1. NaSrRu2O8 [I-4]: hybrid DFT (HSE06) calculated band gap in one spin channel 2.95 eV
2. CoPt2Al4 [R-3m]: DFT (r2SCAN) plasma energy 4.02 eV, rms Fermi velocity ⟨v_F²⟩^(1/2) 7.14 ×10⁵ m/s, ρλ 23.8 ×10⁻¹⁶ Ω m², minimum plasma energy ħω_p 3.18 eV, max. plasma freq. 4.39 eV, electrical resistivity times electron mean free path (ρ·λ) for transport along the best axis 19.4 ×10⁻¹⁶ Ω m²